DFT results

formula	method	remark	result
a-Te-Ge-Si-Se (19 at.% Ge, 8 at.% Si and 7 at.% Se, balance Te)	r2SCAN with HSE06's shift	a learned potential made the glass; this method failed a lab check: Tauc gap, between like materials	computed Tauc gap energy E_T 0.672 eV
amorphous hafnium lanthanum silicon oxide (La/(Hf+La+Si) = 0.3, Si/(Hf+La+Si) = 0.14)	r2SCAN with HSE06's shift	a learned potential made the glass	computed Tauc gap energy E_T 5.709 eV; n (λ = 633 nm) 1.997
amorphous lanthanum zirconium tantalum aluminum oxide (Zr/(La+Zr+Ta+Al) = 0.27, Ta/(La+Zr+Ta+Al) = 0.25, Al/(La+Zr+Ta+Al) = 0.18)	r2SCAN with HSE06's shift	a learned potential made the glass	computed Tauc gap energy E_T 5.163 eV; n (λ = 633 nm) 2.034
amorphous aluminum titanium hafnium oxide (Ti/(Al+Ti+Hf) = 0.3, Hf/(Al+Ti+Hf) = 0.25)	r2SCAN with HSE06's shift	a learned potential made the glass	computed Tauc gap energy E_T 4.384 eV; n (λ = 633 nm) 2.017
a-SiZrON (30.1 at.% Si, 8.5 at.% Zr, 30.1 at.% O and 31.3 at.% N)	r2SCAN with HSE06's shift	a learned potential made the glass	computed Tauc gap energy E_T 3.979 eV; n (λ = 633 nm) 1.951
amorphous hafnium scandium oxide (Sc/(Hf+Sc) = 0.34)	r2SCAN with HSE06's shift	a learned potential made the glass	computed Tauc gap energy E_T 5.47 eV; n (λ = 633 nm) 2.088
a-Se-Si (27 at.% Si, balance Se)	r2SCAN with HSE06's shift	a learned potential made the glass; this method failed a lab check: Tauc gap, between like materials	computed Tauc gap energy E_T 2.072 eV
amorphous yttrium strontium aluminum oxide (Sr/(Y+Sr+Al) = 0.3, Al/(Y+Sr+Al) = 0.05)	r2SCAN with HSE06's shift	a learned potential made the glass	computed Tauc gap energy E_T 4.957 eV; n (λ = 633 nm) 1.921
amorphous As20Si9Te41Se30	r2SCAN with HSE06's shift	a learned potential made the glass; this method failed a lab check: Tauc gap, between like materials	computed Tauc gap energy E_T 0.988 eV
amorphous B41Zn30Si29 oxide	r2SCAN with HSE06's shift	a learned potential made the glass	computed Tauc gap energy E_T 4.912 eV; n (λ = 633 nm) 1.593
a-SiBCaON (27.9 at.% Si, 7.6 at.% B, 6.8 at.% Ca, 24.8 at.% O and 32.9 at.% N)	r2SCAN with HSE06's shift	a learned potential made the glass	computed Tauc gap energy E_T 4.885 eV; n (λ = 633 nm) 1.818
amorphous Ge27As6Se40Te27	r2SCAN with HSE06's shift	a learned potential made the glass; this method failed a lab check: Tauc gap, between like materials	computed Tauc gap energy E_T 0.996 eV